DFT results

With PBEsol, we obtain for rhombohedral In₂Ga₃Al₂As₇ (#160) a unit cell volume (hexagonal axes, Z = 3) of 1018 Å³.
With GFN1-xTB (tight binding), we obtain for monoclinic B₂NAs (#12) (remark: doubtful: the cells may differ in a second way, such as a distortion that only some of them made, so their differences needn't come from the stated change) a unit cell volume (Z = 4) of 163.0 Å³.
With MACE-MPA-0 (machine-learned potential), we obtain for monoclinic Ag₄SiSe₄ (#8) a cell volume (18 atoms) of 420.8 Å³.
Calculations on CoCu3 (P-6m2) with PBEsol yield a volume of the conventional unit cell of 44.36 Å³, a number of atoms in the cell of 4 and a volume per atom of 11.09 Å³.
Calculations on Sn3Si2C (Cm) with PET-OMAD-S (machine-learned potential) yield a volume of the conventional unit cell (12 atoms) of 267.3 Å³.
Calculations on cubic BaSrTi₂O₆ (#225) with HSE06 yield a unit cell volume (40 atoms) of 488.8 Å³ and a volume per atom of 12.22 Å³.
With PBEsol, we obtain for cubic Ta₂WTi (#216) a unit cell volume (Z = 4) of 266.4 Å³.
Calculations on monoclinic CoNi₅Al₆ (#10) with EAM (force field) yield a unit cell volume (12 atoms) of 137.0 Å³.
With r2SCAN, we obtain for TiVN2 (P63/mmc) a unit cell volume (8 atoms) of 72.96 Å³ and a volume per atom of 9.120 Å³.
With PBEsol, we obtain for hexagonal CaAuSi₂ (#194) a unit cell volume of 158.3 Å³ and a number of formula units Z of 2.
With r2SCAN, we obtain for cubic TiNiCuIn (#216) a volume of the unit cell of 229.9 Å³, a number of formula units Z of 4 and a volume per atom of 14.37 Å³.
Calculations on La2TiO5 (Pnma) with r2SCAN+U yield a unit cell volume (Z = 4) of 496.6 Å³.
With SCAN+rVV10, we obtain for trigonal BaLaO₆I (#149) a conventional cell volume (Z = 1) of 157.6 Å³.
Calculations on orthorhombic AgCd₂BS₄ (#31) with r2SCAN yield a unit cell volume (16 atoms) of 330.1 Å³ and a volume per atom of 20.63 Å³.
Calculations on monoclinic USbSe₄ (#12) with r2SCAN+rVV10 yield a unit cell volume (12 atoms) of 352.4 Å³.
With PBE+D3, we obtain for cubic YbCd₆ (#197) a unit cell volume of 3726 Å³ and a number of formula units Z of 24.
Calculations on trigonal Hf₈Sn(CN₂)₃N₁₀ (#164) with r2SCANh yield a volume of the unit cell of 362.6 Å³, a number of atoms in the cell of 28 and a volume per atom of 12.95 Å³.
Calculations on zinc-blende CdTe with Stillinger-Weber (force field) yield a unit cell volume of 275.4 Å³ and a number of atoms in the cell of 8.
With r2SCAN, we obtain for orthorhombic EuCuGa₂ (#63) a unit cell volume (Z = 4) of 314.0 Å³.
Calculations on In2SbP (P-4m2) with PBEsol yield a unit cell volume (4 atoms) of 118.2 Å³.
Calculations on SrNiP (P-6m2) with LAK yield a conventional cell volume (Z = 1) of 61.56 Å³ and a volume per atom of 20.52 Å³.
With PBE, we obtain for orthorhombic Co₂Ag₂Cd₉ (#42) a unit-cell volume of 2028 Å³, a number of atoms in the cell of 104 and a volume per atom of 19.50 Å³.
With r2SCAN+U, we obtain for Cu9Mg8Fe3Sb4O27 (Cm) a volume of the conventional unit cell (102 atoms) of 1194 Å³.
Calculations on cubic MgHg₃Te₄ (#215) with M06-SX yield a unit cell volume of 279.2 Å³ and a number of atoms in the cell of 8.
With r2SCAN, we obtain for orthorhombic Ba₄In₂N (#65) a cell volume (14 atoms) of 488.6 Å³.
With r2SCAN, we obtain for tetragonal PdNi₄AlP (#123) a unit-cell volume of 83.19 Å³ and a number of formula units Z of 1.
Calculations on rhombohedral ZrS₂ (#166) with rVV10 yield a unit cell volume (hexagonal axes) of 420.3 Å³, a number of atoms in the cell of 18 and a volume per atom of 23.35 Å³.
Calculations on Ca2BiI (R-3m) with r2SCAN+rVV10 yield a unit cell volume (hexagonal axes, 12 atoms) of 421.6 Å³ and a volume per atom of 35.13 Å³.
With PBE, we obtain for rhombohedral Li₅TmOs₂Al₂ (#166) a volume of the unit cell (hexagonal axes) of 511.2 Å³ and a number of formula units Z of 3.
Calculations on Mo2GaC (R-3m) with r2SCAN yield a cell volume (hexagonal axes, 12 atoms) of 161.7 Å³ and a volume per atom of 13.48 Å³.
Calculations on Na2AlBS4 (C2) with PBEsol yield a volume of the unit cell of 308.0 Å³, a number of atoms in the cell of 16 and a volume per atom of 19.25 Å³.
With r2SCAN+rVV10, we obtain for monoclinic Be₂GeSiAs₄ (#4) a unit-cell volume of 613.8 Å³ and a number of formula units Z of 4.